Computed values

| Crystal | Symmetry | System | Method | Remark | Result |
|---|---|---|---|---|---|
| AcAlO3 | Pm-3m | start: r²SCAN | GW (G0W0 from r2SCAN) | - | theoretical band gap Eg 6.24 eV |
| Ti3VCo2 | P4/mmm | - | r2SCAN + SOC | - | spin magnetisation 0.07 T |
| baddeleyite (ZrO₂) | - | nearest-neighbor Hᵢ–N_O pair | PBE0 | N_O–H_i(+6) may not be converged | Eb for N_O⁵⁺ + Hᵢ⁺ ⇌ (N_O–Hᵢ)⁶⁺ (positive = bound) -0.58 eV |
| Gd2Bi2Ti3O12 | Pc | - | r2SCAN+U | - | magnetic moment per atom 0.00 μ_B/atom |
| Si5 Sr3 Tm2 | P2₁/m | - | DFT-r2SCAN | 4f moments left out; the magnetic order is undecided | magnetic moment per atom 0.02 μ_B/atom |
| Pr₂(C₂O₄)(HPO₃)₂·4H₂O | P1̄ | - | DFT-r2SCAN | - | average electron effective mass 21.00 m₀ |
| Ag2 S2 Sn1 Te1 | Imm2 | - | PET-OMat-S (machine-learned potential) | - | frequency of the lowest Γ-point optical mode (negative values denote imaginary frequencies) 28.35 cm^-1 |
| As1 V1 | Cmcm | - | DFT-r2SCAN | - | plasma frequency ωp 1.85 eV; vF,rms 1.89 ×10⁵ m/s; product of resistivity and mean free path 29.2 ×10⁻¹⁶ Ω m²; minimum plasma frequency 1.56 eV; maximum plasma frequency 2.07 eV; ρλ product along the best axis 24.1 ×10⁻¹⁶ Ω m² |
| aluminum sodium silicon oxide glass (Al₀.₇₄Na₀.₂₁Si₀.₀₅O₁.₃₁₅) | - | - | r2SCAN+rVV10 | a learned potential made the glass | material density 2.779 g/cm3; elastic modulus 104.891 GPa; average cation coordination 4.444; mean nearest-neighbour bond distance 1.937 Å; formation energy per atom (E_form) -3.044 eV atom⁻¹ |
| N6 P1 Zr3 | Cmc2₁ | - | DFT-r2SCAN | - | mean interband ε″ (800–2500 nm) 3.9 |
| N2 S6 V1 | R3 | +2.25% biaxial strain in the (0001) plane | rVV10 | - | atomic volume 18.6 Å^3/atom |
| Tl2BiFeO6 | C2/c | - | r2SCAN+U shifted to the HSE06 gap | - | theoretical absorption onset relative to the band gap 0.03 eV; photon energy at which the direct absorption coefficient reaches 10 μm⁻¹ 2.46 eV; direct contribution to the absorption coefficient at 589 nm 0.00 per μm; η_max of an ideal 0.5 μm thick solar cell (direct transitions only) 14.4 % |